First-principles data

r²SCAN+D4 predicts that tetragonal Cs₂Cd₂F₄BrCl [I4mm, tetragonal] has a unit cell volume of 514.1 Å³ and a number of atoms in the cell of 20.
r²SCAN+rVV10 gives rhombohedral W₆TeBr₃Cl₇ [R32, rhombohedral] a unit cell volume (hexagonal axes) of 2758 Å³, a number of atoms in the cell of 102 and a volume per atom of 27.04 Å³.
r2SCAN gives orthorhombic FePd₈In₂ [Immm, orthorhombic] a unit cell volume (Z = 2) of 359.3 Å³ and a volume per atom of 16.33 Å³.
vdW-DF3-opt2 gives orthorhombic PbGe₂S₃ [Ama2, orthorhombic] a unit cell volume (24 atoms) of 547.2 Å³.
PET-OMat-S (machine-learned potential) gives orthorhombic GaIn₂AsSb₂ [Imm2, orthorhombic] a unit cell volume of 383.1 Å³ and a number of formula units Z of 2.
HISS gives tetragonal HfTi₃Mn₂ [P4/mmm, tetragonal] a unit cell volume of 92.26 Å³ and a number of formula units Z of 1.
r²SCAN+D4 predicts that half-Heusler NbFeSb has a unit cell volume of 206.5 Å³, a number of formula units Z of 4 and a volume per atom of 17.21 Å³.
r2SCAN gives tetragonal Zr₄WC₄ [I4/m, tetragonal] a unit cell volume of 246.1 Å³ and a number of atoms in the cell of 18.
r2SCAN gives BaSrZrPbO6 [F-43m] a unit cell volume (40 atoms) of 599.9 Å³ and a volume per atom of 15.00 Å³.
r²SCAN+rVV10 predicts that Zn3NiS5 [P-6m2] has a unit cell volume (Z = 1) of 163.6 Å³ and a volume per atom of 18.18 Å³.
rev-vdW-DF2 gives triclinic HfS₂I₂ [P1̄, triclinic] a unit cell volume of 300.1 Å³ and a number of formula units Z of 2.
PBEsol predicts that tetragonal Sc₂CuAu [P4/mmm, tetragonal] has a unit cell volume (Z = 1) of 71.18 Å³.
PET-MAD-S 1.6 (machine-learned potential) gives orthorhombic KMnO₄ [Pnma, orthorhombic] a unit cell volume of 377.8 Å³ and a number of formula units Z of 4.
r²SCAN+U predicts that double perovskite NiMnSc₂O₆ has a unit cell volume of 197.2 Å³ and a number of atoms in the cell of 20.
PBEsol gives tetragonal Sc₈Zr₂ZnHg [I4/mmm, tetragonal] a unit cell volume of 527.9 Å³ and a number of formula units Z of 2.
LDA gives tetragonal MgHg₂Zn₂Se₅ [I4̄m2, tetragonal] a unit cell volume of 500.4 Å³, a number of formula units Z of 2 and a volume per atom of 25.02 Å³.